DFT (r2SCAN) predicts that the strontium magnesium oxide SrMgO2 [P4/mmm] has a net moment per formula unit of 0.00 μB.
r2SCAN+rVV10 predicts that Ge2Te3 [C2] has a net magnetic moment of 0.00 μB per formula unit.
WC predicts that the V-Mn-Ir-Ni compound VMnIrNi [Pmmm] (remark: doubtful) has a magnetic moment of 1.31 μB/formula unit.
DFT (r2SCAN) gives the thorium aluminum carbide Th3Al2C2 [I4/mmm] a total magnetic moment per formula unit of 0.00 μB.
DFT (r2SCAN) gives In2MnHgF6 [Fm-3m] (remark: another spin order may be lower) a net magnetisation of 3.0 μB per formula unit.
HSEsol predicts that the nickel gallium aluminum oxide NiGa14AlO24 [P1] (remark: the magnetic order is undecided) has a net moment of 1.00 μB/formula unit.
r2SCANh predicts that the magnesium beryllium hydride Mg3Be7H20 [Pc] has a net moment of 0.00 μB/formula unit.
r2SCAN+rVV10 predicts that Rb3Pa2S5Br2 [I4/mmm] has a net moment per formula unit of 0.00 μB.
hybrid DFT (HSE06) gives K3CoO2(O2) [Pmmm] a net magnetic moment of 2.0 μB/formula unit.
DFT-PBEsol gives Y2BC2 [I4/mmm] a total magnetic moment of 0.00 μB/formula unit.
r2SCAN+U+rVV10 predicts that Li6CrI8 [I4/mmm] has a total magnetic moment of 4.00 μB/formula unit.
r2SCAN+U gives Sr2CoSbO6 [P-1] a magnetic moment of 0.00 μB per formula unit.
DFT (r2SCAN) predicts that the Co-Pt-Ni compound Co2Pt5Ni3 [C2/m] (remark: another spin order may be lower) has a net moment of 8.73 μB/formula unit.
DFT (r2SCAN) gives the calcium aluminum thorium oxide CaAl2ThO6 [I-42m] a total spin moment of 0.00 μB per formula unit.
r2SCAN+U gives the copper platinum rhodium oxide CuPt2RhO6 [C2/m] a magnetic moment per formula unit of 0.00 μB.
r2SCAN+rVV10 predicts that the cadmium zinc palladium telluride Cd12Zn3PdTe16 [Fmm2] has a total magnetic moment of 2.00 μB/formula unit.
DFT (r2SCAN) gives the zirconium molybdenum phosphide ZrMoP [P-62m] a total magnetic moment per formula unit of 0.00 μB.
vdW-DF3-opt2 predicts that TlPbPO4 [Pnma] has a magnetic moment of 0.00 μB/formula unit.
DFT (r2SCAN) predicts that Fe2Co7 [P-62m] (remark: another spin order may be lower) has a total magnetic moment of 17.83 μB per formula unit.
r2SCAN+D3(BJ) predicts that the scandium vanadium silicide ScVSi [P4/nmm] has a net moment per formula unit of 0.59 μB.
r2SCAN+U predicts that KNaMnO2 [Cccm] has a net moment per formula unit of 0.00 μB.
DFT (r2SCAN) predicts that Fe2ReIn [Cmcm] (remark: the magnetic order is undecided) has a total magnetic moment of 5.5 μB/formula unit.
DFT (r2SCAN) predicts that the lithium rhenium phosphide Li2ReP [P4/nmm] has a total magnetic moment of 0.00 μB/formula unit.
r2SCAN+U predicts that KFe(CO3)2 [R-3] has a total magnetic moment of 0.00 μB per formula unit.
MS-PBEl gives the vanadium germanide V5Ge3 [P6_3/mcm] (remark: doubtful) a total spin moment of 2.08 μB/formula unit.
r2SCAN+rVV10 predicts that OsC2O2Cl2 [C2/c] has a magnetic moment per formula unit of 0.00 μB.
DFT (r2SCAN) predicts that the cesium barium aluminum fluoride CsBa2Al2F11 [I4/mmm] has a net magnetic moment of 0.00 μB per formula unit.
OFR2 predicts that the Ta-Mn-Ir compound Ta3MnIr4 [Cmmm] (remark: another spin order may be lower) has a magnetic moment per formula unit of 1.63 μB.
DFT (r2SCAN) predicts that the lutetium manganese germanide LuMn4Ge2 [P4_2/mnm] has a total spin moment per formula unit of 0.00 μB.
DFT (r2SCAN) gives Gd2ZrC2Cl [P-3m1] (remark: the magnetic order is undecided) a total spin moment of 14.17 μB per formula unit.
DFT (r2SCAN) predicts that Fe4As3P [Pm] has a magnetic moment of 0.01 μB per formula unit.
DFT-PBEsol gives CoRhNiAl3 [P4mm] a magnetic moment of 0.45 μB/formula unit.